[r²SCAN+rVV10] Fr4CmO4 (C2/m): energy offset ΔE to the next same-spin valence band = 0.27 eV
[r2SCAN meta-GGA] Ca2Ga1.286Al0.714O5 (Ima2), disordered solid solution: volume = 11.8 Å3/atom
[r2SCAN meta-GGA] orthorhombic TiTaNb14 intermetallic (Cmmm): orbital-resolved DOS at EF for Ti 3d (eV⁻¹ per Ti atom) = 1.83, orbital-resolved DOS at EF for Ta 5d (eV⁻¹ per Ta atom) = 1.08, orbital-resolved DOS at EF for Nb 4d (eV⁻¹ per Nb atom) = 1.17
[r2SCAN meta-GGA] rhombohedral BaHf(BO3)2 (R-3c): O c-axis RMS displacement at 298 K = 0.124 Å, square root of the mean-square displacement (MSD) of O along an axis normal to c at 298 K = 0.102 Å
[r2SCAN meta-GGA] hexagonal Y3IrPd2Sn3 intermetallic (P-62m): real relative permittivity (n² − k²) at 633 nm = 8.7, imaginary relative permittivity (2nk) at 633 nm = 17
[r2SCAN meta-GGA] monoclinic Sr2Cu2Ga intermetallic (C2/c): E_form = -0.19 eV/atom
[r²SCAN shifted to the HSE06 gap] TmCuW2O8 (P2/c) (remark: 4f levels left out): calculated offset of the absorption onset above the band gap = 0.23 eV, direct absorption edge (α = 10 μm⁻¹) = 2.45 eV, absorption coefficient at 589 nm from direct transitions = 0.00 per μm, ideal solar cell efficiency for a 0.5 μm thick absorber with direct absorption only = 15.0 %
[r2SCAN meta-GGA] ZrTiZn4 (F-43m), +2.25% biaxial strain in the (001) plane: density of states within about 0.2 eV of the Fermi energy = 0.387 states/eV per atom, spin polarization near the Fermi level = 11.11 %, largest atomic spin magnetic moment = 1.512 μB, energy relative to the unstrained structure = 10.72 meV atom⁻¹, mean in-plane stress (negative in compression) = 4.674 GPa
[r2SCAN meta-GGA] triclinic Ba3As2P4N8O6 (P-1), +1.2% uniaxial strain parallel to [001]: softest optical mode frequency at q = 0 (negative if unstable) = 59.67 cm^-1, average high-frequency dielectric constant = 3.703, directionally averaged long-wavelength refractive index = 1.924
[r2SCAN meta-GGA] Sc2NH2 (P-3m1): E_form = -1.32 eV/atom
[r²SCAN+U+rVV10] monoclinic ZnMn2Cl6 (zinc manganese chloride) (C2/c): mean Bader charge on zinc atoms = 1.19 e, mean Bader charge on manganese atoms = 1.45 e, mean Bader charge on chlorine atoms = -0.68 e
[r²SCAN+rVV10] monoclinic RhICl2 (C2/m): distance to the convex hull = 3 meV atom⁻¹, cohesion energy = 3.22 eV/atom, density ρ = 4.92 g/cc, DFT+SOC formation energy = -0.739 eV/atom
[r2SCAN meta-GGA] tetragonal Ca2MgRh5Si2 (calcium magnesium rhodium silicide) (P4/mbm): (ρλ)_max (worst transport axis) = 29.4 ×10⁻¹⁶ Ω m²
[r2SCAN meta-GGA] orthorhombic La2Au3Zn5 intermetallic (Ibam): unscreened plasma frequency = 3.38 eV, Fermi-surface rms average of vF = 4.06 ×10⁵ m/s, ρ0 × λ = 18.9 ×10⁻¹⁶ Ω m², lowest plasma frequency ωp = 2.98 eV, ωp,max = 3.88 eV, resistivity–mean free path product along the best axis = 13.9 ×10⁻¹⁶ Ω m²
[r²SCAN+rVV10 with HSE06 band edges] hexagonal Si3N4(11-20)/BaAl2Te4(100) heterointerface: valence-band offset (Si3N4 minus BaAl2Te4) = -2.64 eV, conduction-band offset (Si3N4 minus BaAl2Te4) = 1.14 eV
[r²SCAN + spin-orbit coupling] MnP4 (Cc), holes (remark: The undoped crystal's own electrons and holes change the coefficient by 10 μV/K or more up to 10¹⁸ per cm³ at 600 K and up to 10¹⁹ at 900 K, and the second set's often at heavier doping and lower temperature too. Those values hang on the gap, and on giving electrons and holes the same relaxation time. r2SCAN usually makes a gap too narrow. HSE06 gives these bands a gap of 1.70 eV): Seebeck coefficient S at T = 900 K and doping concentration 1e+18 cm⁻³ = 186 μV K⁻¹, Seebeck coefficient S at T = 900 K and doping concentration 1e+19 cm⁻³ = 353 μV K⁻¹, Seebeck coefficient S at T = 900 K and doping concentration 1e+20 cm⁻³ = 359 μV K⁻¹, Seebeck coefficient S at T = 900 K and doping concentration 1e+21 cm⁻³ = 195 μV K⁻¹
[DFT (PBEsol)] orthorhombic TaTi3Co12 intermetallic (Immm), under an applied pressure of 3 GPa: volume = 11.3 Å3/atom
[r2SCAN meta-GGA] orthorhombic CsTaB2O6 (Pmn21), self-localized hole: stabilisation energy of the self-trapped state = 1.06 eV, level position above the VBM = 2.61 eV, distortion energy E_dist = 1.55 eV, migration barrier = 0.61 eV
[HSE06 hybrid DFT] corundum (aluminum(III) oxide), C_Al–Si_Al: total magnetization for charge state q = +3 = 1 μB, total magnetization for charge state q = +2 = 0 μB, total magnetization for charge state q = +1 = 1 μB, total magnetization for charge state q = 0 = 0 μB, total magnetization for charge state q = -1 = 1 μB
[r2SCAN meta-GGA] hexagonal tungsten dinitride (P-6m2), (10-10) plane strained biaxially by +2.4%: energy relative to the unstrained structure = 29.18 meV atom⁻¹, mean in-plane stress (negative in compression) = 19.71 GPa
[DFT (PBEsol)] monoclinic Bi3SeS3 (P21/m), Sb_Se, 1/4 substitution: a-axis lattice constant = 8.768 Å, unit cell dimension b = 3.964 Å, c = 11.45 Å, mean dopant–neighbour distance over the 6 closest atoms = 3.070 Å, relative variation of the volume per atom = 1.365 %
[r²SCAN+rVV10 with HSE06 band edges] InOBr/GaSe heterobilayer: conduction-band offset (InOBr minus GaSe) = -0.946 eV
[MVS] YInSe2 (Amm2) (remark: doubtful): me* = 0.45 m_e
[r²SCAN+rVV10] hexagonal MoS2(0001) deposited on Bi2Al4O9(010): work of separation = 0.178 J m-2, smallest cross-interface atomic separation = 3.46 Å, interface dipole = 0.0574 eV
[r²SCAN+rVV10] Ba3GaS4Br (Pnma): rms atomic displacement of barium per Cartesian direction at 298 K = 0.112 Å, rms atomic displacement of gallium per Cartesian direction at 298 K = 0.094 Å, rms atomic displacement of sulfur per Cartesian direction at 298 K = 0.120 Å, rms atomic displacement of bromine per Cartesian direction at 298 K = 0.120 Å
[r2SCAN meta-GGA] hexagonal Mg2RuSi (magnesium ruthenium silicide) (P63/mmc), spin-orbit: if heavy: r2SCAN resistivity of a square wire of width 8 nm at 300 K, including any spin-orbit correction = 40.4 μΩ·cm
[r²SCAN with HSE06 band edges] orthorhombic dicalcium silicide, Al_Si, at the chemical potential limit most favorable to the defect: formation energy (EF = Eg/2) = 0.54 eV
[r2SCAN meta-GGA] orthorhombic Ti5Pd6Sn intermetallic (Immm): orbital-resolved DOS at EF for Ti 3d (eV⁻¹ per Ti atom) = 1.11, orbital-resolved DOS at EF for Pd 4d (eV⁻¹ per Pd atom) = 0.30, orbital-resolved DOS at EF for Sn 5s (eV⁻¹ per Sn atom) = 0.034, orbital-resolved DOS at EF for Sn 5p (eV⁻¹ per Sn atom) = 0.29
[r²SCAN+rVV10] monoclinic Ag(C8H6ON4S)(PF6) (Cm): density ρ = 2.59 g/cc
[Slack's formula on r²SCAN+rVV10's elastic constants] Mg2ZnO3 (P-3m1): lattice thermal conductivity at 300 K from the Slack model = 33.2 W/(m·K)
[r²SCAN+U shifted to the HSE06 gap] triclinic La2FeGeO6 (P-1): direct absorption edge (α = 1 μm⁻¹) = 4.10 eV, calculated offset of the absorption onset above the band gap = 0.53 eV, direct absorption edge (α = 10 μm⁻¹) = 5.16 eV, absorption coefficient at 589 nm from direct transitions = 0.00 per μm, ideal solar cell efficiency for a 0.5 μm thick absorber with direct absorption only = 0.1 %
[r²SCAN+rVV10] triclinic Na2Sb5O3(SCN)2F9 (P-1): occupation n_2p per F atom = 5.6, centroid of the occupied F 2p PDOS (E_VBM = 0) = -4.47 eV